crystal; symmetry; method; remark; result
NbWRe2Te8; Pmm2; MS0; doubtful: it includes the strain energy of another functional's geometry; energy of formation -0.07 eV/atom
RhY2SbO7; Imma, #74; DFT-r2SCAN; -; "rms displacement at 298 K (Sb, a) 0.049 Å; rms displacement at 298 K (Sb, b) 0.048 Å; rms displacement at 298 K (Sb, c) 0.050 Å; rms displacement at 298 K (O, a) 0.072 Å; rms displacement at 298 K (O, b) 0.070 Å; rms displacement at 298 K (O, c) 0.071 Å"